Computed values

crystal  symmetry  functional  result
GeNaP  R3m, no. 160  DFT (r2SCAN)  unit-cell volume (hexagonal axes) 195.7 Å³; number of atoms in the cell 9; volume per atom 21.74 Å³
Ba$_3$O$_7$Sn$_2$  Cmmm, no. 65  DFT (PBEsol)  unit-cell volume (Z = 2) 373.3 Å³
CrLiS$_2$  C2/m, no. 12  SevenNet-l3i5 (machine-learned potential)  unit-cell volume (8 atoms) 127.4 Å³; volume per atom 15.92 Å³
AsAtSr$_2$  R$\bar{3}$m, no. 166  hybrid DFT (HSE06)  unit-cell volume (hexagonal axes, 12 atoms) 449.5 Å³
BaBiFMn  P4/nmm, no. 129  r2SCAN+rVV10  unit-cell volume 200.6 Å³; number of formula units Z 2; volume per atom 25.07 Å³
As$_5$Bi$_2$Ga$_6$In  Imm2, no. 44  DFT (PBEsol)  unit-cell volume (Z = 2) 724.3 Å³
Mn3Ge2Sb  Cmcm  DFT (r2SCAN)  unit-cell volume (Z = 4) 429.1 Å³
Al$_2$Ga$_3$N$_6$Sc  Cm, no. 8  DFT (PBEsol)  unit-cell volume (Z = 2) 276.4 Å³
TaAu2Cu  P4/mmm  PET-OMat-S (machine-learned potential)  unit-cell volume (Z = 1) 65.10 Å³
Ba$_2$MgO$_8$Si$_2$Sr  P$\bar{3}$m1, no. 164  DFT (r2SCAN)  unit-cell volume (14 atoms) 194.0 Å³; volume per atom 13.86 Å³
Au$_5$Cu$_6$Ni  Cmmm, no. 65  DFT (r2SCAN)  unit-cell volume 334.6 Å³; number of atoms in the cell 24; volume per atom 13.94 Å³
Ba$_4$O$_6$Pt  R$\bar{3}$c, no. 167  DFT (r2SCAN)  unit-cell volume (hexagonal axes) 1155 Å³; number of formula units Z 6; volume per atom 17.50 Å³